Al₃Ru₂Co (P4/mmm) | r2SCAN | E_hull: 22 meV/atom | E_coh: 5.33 eV/atom | density of states at the Fermi energy: 0.63 per eV per atom | unrenormalised electronic heat capacity coefficient: 8.94 mJ/(mol K²) | crystal density: 7.44 g/cm3
ZnLa (Pm3̄m) | PBEsol | average linear thermal expansion coefficient at 300 K: 11.46 ×10⁻⁶ K⁻¹ | thermodynamic Grüneisen parameter γth at 300 K: 1.100 | molar heat capacity at constant pressure and 300 K: 50.96 J/(mol K) | entropy at 298.15 K: 96.00 J/(mol K)
Pd₂RhNb (I4/mmm) | r2SCAN | E_hull: 66 meV/atom | E_coh: 5.44 eV/atom | density of states at the Fermi energy: 0.46 per eV per atom | unrenormalised electronic heat capacity coefficient: 4.32 mJ/(mol K²) | crystal density: 11.29 g/cm3
Hf₂CN₄ (P3̄m1) | a learned potential, harmonic, on a structure that the potential relaxed and DFT didn't | edge ratio ν_high/ν_low of the lowest-lying vibrational band gap predicted by an ML potential (1 for a gapless spectrum): 1.3 | MLIP zero-point energy E_ZPE: 92.5 meV/atom | vibrational entropy at 298 K by a learned potential: 128.1 J/(mol K)
MgO (Fm3̄m), element: Mg | a learned potential, harmonic, on a structure that the potential relaxed and DFT didn't | edge ratio ν_high/ν_low of the lowest-lying vibrational band gap predicted by an ML potential (1 for a gapless spectrum): 1 | MLIP zero-point energy E_ZPE: 76.6 meV/atom | vibrational entropy at 298 K by a learned potential: 25.8 J/(mol K) | magnesium phonon band centre from a machine-learned interatomic potential: 360 cm^-1 | rms displacement of Mg along one axis at 298 K from a machine-learned potential: 0.061 angstrom [measured: standard entropy = 6.4 cal/(mol K) (298 K, low-temperature heat capacity)]
Mo₂V₃Nb₂(101̄1) surface (R3̄m), 3.7 Å film | PBEsol+DMFT | Sommerfeld parameter γ: 33.663 mJ/(mol K²)
BiPb₂I (R3̄m) | PBEsol | frequency of the lowest Γ-point optical mode (negative values denote imaginary frequencies): 47.76 cm^-1 | average linear thermal expansion coefficient at 300 K: 20.64 ×10⁻⁶ K⁻¹ | thermodynamic Grüneisen parameter γth at 300 K: 1.850 | molar heat capacity at constant pressure and 300 K: 102.36 J/(mol K) | entropy at 298.15 K: 236.04 J/(mol K)
PdNbSi (I4mm) | PBEsol+DMFT | Sommerfeld parameter γ: 4.215 mJ/(mol K²)
Ir₂MgSi (P4/mmm) | r2SCAN | E_hull: 24 meV/atom | E_coh: 5.79 eV/atom | density of states at the Fermi energy: 0.34 per eV per atom | unrenormalised electronic heat capacity coefficient: 3.16 mJ/(mol K²) | crystal density: 12.97 g/cm3 | energy of formation including the spin-orbit interaction: -0.607 eV/atom
SnRh₆Nb₅ (Cmmm) | r2SCAN | E_hull: 58 meV/atom | E_coh: 6.12 eV/atom | density of states at the Fermi energy: 0.78 per eV per atom | unrenormalised electronic heat capacity coefficient: 22.1 mJ/(mol K²) | crystal density: 10.5 g/cm3 | energy of formation including the spin-orbit interaction: -0.446 eV/atom
Gd3TiO6 (R-3) | PET-OMat, harmonic, on a structure that the potential relaxed and DFT didn't | edge ratio ν_high/ν_low of the lowest-lying vibrational band gap predicted by an ML potential (1 for a gapless spectrum): 1.13 | MLIP zero-point energy E_ZPE: 51.2 meV/atom | vibrational entropy at 298 K by a learned potential: 238 J/(mol K)
W₄Fe₃N₈ (C2/m) | r2SCAN | E_hull: 34 meV/atom | E_coh: 6.00 eV/atom | density of states at the Fermi energy: 0.27 per eV per atom | unrenormalised electronic heat capacity coefficient: 9.6 mJ/(mol K²) | crystal density: 10.99 g/cm3 | energy of formation including the spin-orbit interaction: -0.370 eV/atom
Fe₂MnV₃ (Cmmm) | r2SCAN | E_hull: 28 meV/atom | E_coh: 4.55 eV/atom | density of states at the Fermi energy: 0.44 per eV per atom | unrenormalised electronic heat capacity coefficient: 6.24 mJ/(mol K²) | crystal density: 6.74 g/cm3
Sn₂ScCuSe₅ (Cmc2₁) | r2SCAN+rVV10 | E_hull: 117 meV/atom | E_coh: 3.93 eV/atom | density of states at the Fermi energy: 0.51 per eV per atom | unrenormalised electronic heat capacity coefficient: 10.80 mJ/(mol K²) | crystal density: 5.60 g/cm3 | energy of formation including the spin-orbit interaction: -0.725 eV/atom
InCe₃K₃Se₈ (R3̄m) | r2SCAN+rVV10 | E_hull: 60 meV/atom | E_coh: 4.37 eV/atom | density of states at the Fermi energy: 0.95 per eV per atom | unrenormalised electronic heat capacity coefficient: 33.5 mJ/(mol K²) | crystal density: 4.50 g/cm3
BaO (P6₃/mmc), started as wurtzite | PBEsol | frequency of the lowest Γ-point optical mode (negative values denote imaginary frequencies): 75.37 cm^-1 | average linear thermal expansion coefficient at 300 K: 9.620 ×10⁻⁶ K⁻¹ | CTE perpendicular to c at 300 K: 5.330 ×10⁻⁶ K⁻¹ | linear thermal expansion coefficient parallel to the c axis at 300 K: 18.20 ×10⁻⁶ K⁻¹ | thermodynamic Grüneisen parameter γth at 300 K: 1.135 | molar heat capacity at constant pressure and 300 K: 46.80 J/(mol K) [measured: BaO (B1, Fm-3m): linear thermal expansion coefficient = 17.8 10⁻⁶/K (293 to 1148 K); BaO (Fm-3m): heat capacity = 47.3 J/(mol K) (298.15 K); BaO (cubic, Fm-3m): linear thermal expansion coefficient = 17.8 10⁻⁶/K; BaO (rock salt, Fm-3m): Grüneisen parameter = 1.631 (298 K)]